Task: estimate the PET-OMat-S (machine-learned potential) result for MoAl3Cu2 (Imm2).
Answer: cell volume (12 atoms) 169.5 Å³ and volume per atom 14.13 Å³

Q: What does PET-OMat-S (machine-learned potential) give for CaMoO4 (calcium molybdate) (Cmcm)?
A: The cell volume (24 atoms) is 371.5 Å³.

Task: estimate the DFT-LDA result for YNa2CsCl6 (R3).
Answer: cell volume (hexagonal axes, 30 atoms) 803.3 Å³

Task: estimate the DFT-LDA result for YLiRb2F6 (Fm-3m).
Answer: cell volume 572.9 Å³ and number of atoms in the cell 40

Q: What does rVV10 give for C8H18N2Te4 (C2/m)?
A: The cell volume (64 atoms) is 859.1 Å³.

Q: What does GGA-PBEsol give for MgLaSn (I4/mmm)?
A: The cell volume is 335.1 Å³, the number of formula units Z is 4 and the volume per atom is 27.93 Å³.

Task: estimate the GGA-PBE result for antifluorite lithium sulphide (Fm-3m).
Answer: cell volume (12 atoms) 185.3 Å³

Q: What does SevenNet-l3i5 (machine-learned potential) give for TiSnPb2O6 (Pmm2)?
A: The cell volume is 149.4 Å³ and the number of formula units Z is 1.

Task: estimate the r²SCAN result for Tm4As3S3 (P4mm).
Answer: cell volume (Z = 1) 212.8 Å³ and volume per atom 21.28 Å³

Task: estimate the r2SCAN+rVV10 result for Tl2I3Br (P4/nmm).
Answer: cell volume 482.0 Å³ and number of formula units Z 2

Task: estimate the GGA-PBEsol result for Al2In (R-3m).
Answer: cell volume (hexagonal axes) 203.7 Å³ and number of atoms in the cell 9

Task: estimate the vdW-DF-cx result for VSiC2 (R3m).
Answer: cell volume (hexagonal axes, Z = 3) 132.5 Å³

Task: estimate the PET-MAD-S 1.6 (machine-learned potential) result for Ba2MgInSiGe (Cm).
Answer: cell volume 741.7 Å³, number of formula units Z 4 and volume per atom 30.90 Å³

Q: What does r2SCAN+U give for V2TaFeO8 (P2/m)?
A: The cell volume is 126.8 Å³ and the number of formula units Z is 1.

Q: What does GGA-PBE give for SnSi3CGe3 (Amm2)?
A: The cell volume is 307.5 Å³ and the number of formula units Z is 2.

Task: estimate the MACE-MPA-0 (machine-learned potential) result for RhLiZnGa (Pm).
Answer: cell volume (8 atoms) 113.3 Å³